DFT results

We ran r²SCAN on Sr2Pd4Ga3Si [P-4m2, No. 115] and found that its bandwidth of hyperbolic dispersion is 0.00 eV and its mean interband ε″ (800–2500 nm) is 42.
We ran r²SCAN on triiron boride [Cmcm, No. 63] and found that its bandwidth of hyperbolic dispersion is 0.00 eV and its mean interband ε″ (800–2500 nm) is 35.
When Ca2SnBi4 [I4/mmm, No. 139] is calculated with r2SCAN+rVV10, the bandwidth of hyperbolic dispersion is 0.00 eV and the mean interband ε″ (800–2500 nm) is 37.
When LaY2Ir9 [R-3m, No. 166] is calculated with r²SCAN, the bandwidth of hyperbolic dispersion is 0.00 eV and the mean interband ε″ (800–2500 nm) is 60.
When Mg2Au [Pnma] is calculated with r²SCAN, the bandwidth of hyperbolic dispersion is 0.00 eV and the mean interband ε″ (800–2500 nm) is 41.
We ran r²SCAN on CaMnCuC [P4/nmm, No. 129] and found that its bandwidth of hyperbolic dispersion is 0.00 eV and its mean interband ε″ (800–2500 nm) is 29.
When Ba2In3Ge2 [C2/m, No. 12] is calculated with r²SCAN, the bandwidth of hyperbolic dispersion is 0.00 eV and the mean interband ε″ (800–2500 nm) is 45.
We ran r²SCAN on Rh2AuSn4 [R-3m, No. 166] and found that its bandwidth of hyperbolic dispersion is 0.00 eV and its mean interband ε″ (800–2500 nm) is 27.
We ran r²SCAN on HfTa2N [P4/nmm] and found that its bandwidth of hyperbolic dispersion is 0.00 eV and its mean interband ε″ (800–2500 nm) is 43.
When Y2ZnAl2 [P4/mbm, No. 127] is calculated with r²SCAN, the bandwidth of hyperbolic dispersion is 0.00 eV and the mean interband ε″ (800–2500 nm) is 37.
We ran r²SCAN on Mg3Pt2Zn [Cmmm] and found that its bandwidth of hyperbolic dispersion is 0.00 eV and its mean interband ε″ (800–2500 nm) is 49.
We ran r2SCAN+rVV10 on La5Se6 [C2/m, No. 12] and found that its bandwidth of hyperbolic dispersion is 0.00 eV and its mean interband ε″ (800–2500 nm) is 6.2.
When SrNiCu2 [R-3m, No. 166] is calculated with r²SCAN, the bandwidth of hyperbolic dispersion is 0.00 eV and the mean interband ε″ (800–2500 nm) is 17.